DFT results

At the DFT (r2SCAN) level, Sc6Sb3As2Se [C2/m] shows a Fermi-level density of states g(E_F) in the presence of SOC of 0.23 per eV per atom.
At the DFT (r2SCAN) level, HfMnAl [Amm2] shows a Fermi-level density of states g(E_F) in the presence of SOC of 0.61 per eV per atom and an atomization energy per atom with SOC of 4.67 eV atom⁻¹.
At the r2SCAN+rVV10 level, LaAlBi2 [P6/mmm] shows a Fermi-level density of states g(E_F) in the presence of SOC of 0.28 per eV per atom.
At the DFT (r2SCAN) level, MoIrGa [I4mm] shows a Fermi-level density of states g(E_F) in the presence of SOC of 0.63 per eV per atom.
At the DFT (r2SCAN) level, Zr3Au4Ge2 [P-62m] shows a Fermi-level density of states g(E_F) in the presence of SOC of 0.39 per eV per atom.
At the DFT (r2SCAN) level, YPu2F8 [C2/m] shows a Fermi-level density of states g(E_F) in the presence of SOC of 0.73 per eV per atom.
According to DFT (r2SCAN), Mo5RhIr4 [P4/mmm] has a Fermi-level density of states g(E_F) in the presence of SOC of 0.47 per eV per atom.
At the DFT (r2SCAN) level, TaAlSi [Fdd2] shows a Fermi-level density of states g(E_F) in the presence of SOC of 0.28 per eV per atom and an atomization energy per atom with SOC of 5.63 eV atom⁻¹.
According to DFT (r2SCAN), LaRh2Sb [R-3m] has a Fermi-level density of states g(E_F) in the presence of SOC of 0.70 per eV per atom.
At the DFT (r2SCAN) level, Ca2Ir3PdGa4 [P-4m2] shows a Fermi-level density of states g(E_F) in the presence of SOC of 0.36 per eV per atom.
At the r2SCAN+U level, Ba3MnSb2O6 [P-3m1] shows a Fermi-level density of states g(E_F) in the presence of SOC of 0.19 per eV per atom.
At the DFT (r2SCAN) level, La2IrSi3 [Fmmm] shows a Fermi-level density of states g(E_F) in the presence of SOC of 0.32 per eV per atom and an atomization energy per atom with SOC of 5.66 eV atom⁻¹.
According to DFT (r2SCAN), Ba2Au3Sn6 [P-62m] has a Fermi-level density of states g(E_F) in the presence of SOC of 0.32 per eV per atom.
According to r2SCAN+rVV10, Ag5BiTe6 [C2/m] has a Fermi-level density of states g(E_F) in the presence of SOC of 0.54 per eV per atom.
According to DFT (r2SCAN), Ca2Pd3PtAs4 [P-4m2] has a Fermi-level density of states g(E_F) in the presence of SOC of 0.41 per eV per atom.
According to DFT (r2SCAN), Sc4SnC2Te [P-6m2] has a Fermi-level density of states g(E_F) in the presence of SOC of 0.43 per eV per atom.